## hexagonal InHgSb (P63/mmc, #194)
r2SCAN, intrinsic part, bands filled at 300 K results
spin Hall conductivity σSH from the r2SCAN meta-GGA: 638 ħ/e S/cm
r²SCAN intrinsic SHC for a spin current polarized along its flow direction: 198 ħ/e S/cm